DFT results

Formula & Space group & Functional & Remark & Result \\
\hline
InGaSSe & P-6m2 & MACE-MPA-0+D3(BJ) (machine-learned potential) & - & unit cell volume 207.9 Å³; number of formula units Z 2 \\
Fr3BiF6 & P21/c & r2SCAN & - & unit cell volume 522.4 Å³; number of atoms in the cell 20 \\
EuSr2I6 & C2/c & PBE+U & - & unit cell volume (36 atoms) 1646 Å³ \\
SrCaBr4 & Cmmm & r²SCAN+SOC & - & unit cell volume 437.5 Å³; number of formula units Z 2; volume per atom 36.45 Å³ \\
ScCoSi & Pnma & PBE & - & unit cell volume 175.6 Å³; number of formula units Z 4 \\
LaPtSn3 & I4mm & N12 & - & unit cell volume (Z = 2) 250.0 Å³ \\
AgHg3Ti3NbO12 & R3 & r²SCANh & - & unit cell volume (hexagonal axes) 693.0 Å³; number of formula units Z 3 \\
tetragonal FeCr2O4 & - & r²SCAN+U & - & unit cell volume (Z = 4) 296.2 Å³; volume per atom 10.58 Å³ \\
SrPb2O2Cl2 & C2/m & r²SCAN+rVV10 & - & unit cell volume (14 atoms) 333.5 Å³ \\
Rb2CsNbSe4 & I-42m & SevenNet-0 (machine-learned potential) & doubtful: it relaxed to a cell whose proportions differ from the given one's by over 8% & unit cell volume 780.9 Å³; number of formula units Z 2 \\
Hf4TiO10 & C2/m & PBEsol & - & unit cell volume 308.3 Å³; number of formula units Z 2 \\
Co2GaSn & P4/mmm & SevenNet-l3i5 (machine-learned potential) & doubtful: it relaxed to a cell whose proportions differ from the given one's by over 8% & unit cell volume (4 atoms) 55.04 Å³; volume per atom 13.76 Å³ \\
rock-salt CdS & - & PET-OMAD-S (machine-learned potential) & - & unit cell volume 157.8 Å³; number of atoms in the cell 8 \\
ScSCl & Pmmn & r²SCAN+rVV10 & - & unit cell volume (6 atoms) 137.7 Å³ \\
Cu2CdGeSe3S & Cm & r2SCAN & - & unit cell volume (Z = 2) 355.0 Å³ \\
MnCrF7 & Cccm & r²SCAN+U+rVV10 & - & unit cell volume 531.0 Å³; number of formula units Z 4 \\